DFT results

crystal; symmetry; system; functional; remark; result
a-Nb₂O₅; -; bismuth atom occupying a niobium site (Bi_Nb), mean across sites; HSE06; "this method failed its lab check; a learned potential made the glass; the carrier often lies away from the defect"; "transition level above valence band (-2/-3) 3.92 eV; transition level below conduction band (-2/-3) 0.39 eV"
Co₃Ir₅; C2/c, monoclinic; Ir-193 Moessbauer spectrometry; r2SCAN; -; mean isomer shift against Ir metal 0.43 mm/s
K2CdBr2Cl2; C2/m; -; PBEsol; -; formation energy -1.56 eV/atom
BeLi₆O₄; P6₃mc, hexagonal; -; r2SCAN; -; "nearest neighbours (Be–O) 1.63 Å; nearest neighbours (Li–O) 1.93 Å"